Formula & Symmetry & System & Functional & Result \\
\hline
ScSbSe & I4/mmm & - & SOGGA11 & E$_{form}$ -1.12 eV atom⁻¹ \\
La2Nb2O7 & Fd-3m & u: 2.8, j: 0.48, double counting: following, bands: r2scan, kelvin: 600 & r2SCAN+DMFT at 600 K with U = 2.8 eV and J = 0.48 eV, paramagnetic & energy gap from paramagnetic DMFT 0.0 eV; largest dynamically screened local magnetic moment along a single axis in the paramagnetic phase (DMFT) 0.90 μ_B; max. local √⟨m_z²⟩ (DMFT) 1.46 μ_B \\
SrZnOS & #61 & - & r2SCAN & mean atomic volume 19.5 A^3/atom \\
ordered LiTa$_{0.25}$Nb$_{0.75}$O$_{3}$ & #146 & Nb 3d core level, reference: niobium, in space group 229 & r2SCAN & E$_{B}$ measured from E$_{VBM}$ 204.43 eV; core-level shift 2.13 eV; initial-state CLS 0.30 eV; final-state part of the XPS binding energy shift 1.83 eV \\
In$_{1.5}$Fe$_{0.5}$O$_{3}$ & #167 & random substitutional alloy & r2SCAN+U & E$_{form}$ -1.83 eV atom⁻¹ \\
Sr2Ga & C2/m & - & r2SCAN & mean atomic volume 39.5 A^3/atom \\
ordered Zr$_{0.5}$Ti$_{0.5}$F$_{3}$ (01$\bar{1}$2) surface & #166 & F-terminated, with ZrTiF$_{4}$ beneath, from the bulk band edges & r2SCAN+U & CBM depth below vacuum 2.85 eV \\
SrNi4Sb2 & R-3m & - & r2SCAN & abs(C$_{Q}$) for Sb 123 MHz; frequency of the uppermost Sb NQR line 36.9 MHz \\
Cu2HgS & I-42d & - & r2SCAN & 3d-projected electron count per Cu site in the occupied bands 9.7; normalized first moment of the occupied Cu 3d projected density of states about the VBM -2.27 eV; 5d-projected electron count per Hg site in the occupied bands 10; normalized first moment of the occupied Hg 5d projected density of states about the VBM -6.58 eV; 3p-projected electron count per S site in the occupied bands 5.0; normalized first moment of the occupied S 3p projected density of states about the VBM -4.24 eV \\
Co$_{7}$Ni (111) surface & #225 & Co$_{3}$Ni-terminated, with 4 Co beneath & r2SCAN & work function φ 4.98 eV \\
beryllium telluride (110) (F$\bar{4}$3m)/iron monosilicide (110) (P2$_{1}$3) junction & - & - & r2SCAN+rVV10 & W$_{sep}$ 1.12 J m⁻²; shortest nearest-neighbor distance across the interface 2.18 Å; interfacial dipole -0.48 eV \\
KGeTaS$_{5}$ & #2 & - & r2SCAN & G-modulus 11.3 GPa; tensile modulus 28.4 GPa; Poisson's ratio 0.26; volumetric mass density 3.71 g/cm^3; incompressibility K 15.6 GPa; universal elastic anisotropy index 4.1 \\